Computed values

sinoite (disilicon dinitride oxide) was studied in hybrid DFT (HSE06), where its position of the strongest Raman peak above 50 cm⁻¹ (HSE06) equals 183 cm^-1, its absolute Raman efficiency of the dominant line above 50 cm⁻¹ at the HSE06 level equals 54.6 10⁻⁹ per cm and steradian, its HSE06 Raman efficiency summed over all non-longitudinal modes above 50 cm⁻¹ equals 72.2 10⁻⁹ per cm and steradian, its fraction of the total integrated Raman intensity in the strongest peak (HSE06) equals 76 % and its ω_max(Γ) in HSE06 without LO-TO splitting equals 1089 cm^-1.